First-principles data

According to strained cells' levels (r²SCAN, without spin-orbit coupling), CuZn2GaTe4 (I-42m, tetragonal) has a deformation potential constant for holes of 2.1 eV.